Q: What does PBEsol give for Mg4TaNbN6 (Cm) (at 5 GPa)?
A: The lowest optical phonon frequency at Γ (imaginary shown as negative) is 127.7 cm⁻¹, the mean electronic dielectric constant ε_∞ is 6.528 and the orientationally averaged refractive index in the long-wavelength limit is 2.555.

Q: What does rVV10 give for CdSn2I6 (C2/m) (-0.5% [100] uniaxial strain)?
A: The lowest optical phonon frequency at Γ (imaginary shown as negative) is 18.63 cm⁻¹.

Task: estimate the r2SCAN result for InTaO4 (Cmmm) (-1% uniaxial strain along [100]).
Answer: lowest optical phonon frequency at Γ (imaginary shown as negative) -37.24 cm⁻¹

Q: What does PET-OMat-S (machine-learned potential) give for Ta3Nb3Pt2 (Pmm2)?
A: The lowest optical phonon frequency at Γ (imaginary shown as negative) is 80.59 cm⁻¹.

Task: estimate the EAM (force field) result for PdAl2 (Fm-3m).
Answer: lowest optical phonon frequency at Γ (imaginary shown as negative) 206.1 cm⁻¹

Task: estimate the HSE06 result for Rb2ZnF4 (I4/mmm) (keeping the Rb2CdF4 lattice) (remark: doubtful: two programs disagree under PBEsol).
Answer: lowest optical phonon frequency at Γ (imaginary shown as negative) -55.62 cm⁻¹

Q: What does PBEsol give for ZrAl2Ga (P4/mmm)?
A: The lowest optical phonon frequency at Γ (imaginary shown as negative) is 131.1 cm⁻¹, the phonon-limited in-plane resistivity ρ_ab at 300 K is 12.20 uOhm cm, the c-axis resistivity due to electron-phonon scattering at 300 K is 10.97 uOhm cm, the electron-phonon coupling constant λ is 0.480 and the electron MFP at 300 K is 8.128 nm.

Q: What does r2SCAN give for Cd2MgSe2Te (P3m1)?
A: The lowest optical phonon frequency at Γ (imaginary shown as negative) is 31.34 cm⁻¹, the Tr(κ_L)/3 at 300 K is 6.094 W/(m·K), the basal-plane (⊥ c) lattice thermal conductivity at T = 300 K is 6.578 W/(m·K), the κ_L along the c axis at 300 K is 5.126 W/(m·K) and the average κ_L at 300 K (isotopically pure) is 6.254 W/(m·K).

Q: What does PBEsol give for InGaBAlP4 (Pm)?
A: The lowest optical phonon frequency at Γ (imaginary shown as negative) is 57.82 cm⁻¹.

Task: estimate the PBEsol result for CaYIr2Ga (Imm2) (+1.5% shear strain between [001] and [100]).
Answer: lowest optical phonon frequency at Γ (imaginary shown as negative) 89.59 cm⁻¹

Q: What does PET-OMat-S+D3(BJ) (machine-learned potential) give for Cu2ZnSiSSe3 (Cm)?
A: The lowest optical phonon frequency at Γ (imaginary shown as negative) is 58.59 cm⁻¹.

Q: What does PBEsol give for Mo5Ag2 (C2/m)?
A: The lowest optical phonon frequency at Γ (imaginary shown as negative) is -87.85 cm⁻¹.

Q: What does LDA give for antiperovskite Ba3SnO?
A: The lowest optical phonon frequency at Γ (imaginary shown as negative) is 34.80 cm⁻¹.

Q: What does r2SCAN give for Ga3BAs4 (P-4m2) (on the lattice of Ga3BP4)?
A: The lowest optical phonon frequency at Γ (imaginary shown as negative) is 53.53 cm⁻¹.

Q: What does Stillinger-Weber (force field) give for CdZn5S3Se3 (P3m1)?
A: The lowest optical phonon frequency at Γ (imaginary shown as negative) is 42.76 cm⁻¹.